Calculated properties

- MnPd5Bi (space group P4/mmm), spins up-up-down: DFT (r2SCAN) largest single-site spin moment (m_max) 4.230 μ_B
- MoSSe (space group R3m), sheet, 4 layers: rVV10 cleavage energy 0.49 J m-2